compound; space group; method; result
B2 NiMn; Pm-3m; SCAN+rVV10; "unit-cell volume (Z = 1) 24.35 Å³; volume per atom 12.17 Å³"
Sr7Sn23Sb2O32; P1; HSE06; "unit cell volume 1208 Å³; number of atoms in the cell 64; volume per atom 18.88 Å³"